Computed values

* (110)-oriented Zr3Ru4In surface (Im-3m): DFT-r2SCAN (remark: on the ZrRu side of (110), next to Ru and Zr) r²SCAN co-adsorption energy of adjacent H2O fragments -2.88 eV